DFT results

| formula | space group | theory | average volume per atom [Å³ per atom] |
|---|---|---|---|
| AuBe5-type ZrNi₅ | - | r²SCAN+D4 | 12.2 |
| Ti5GaSn3 | P63/mcm | DFT-r2SCAN | 18.1 |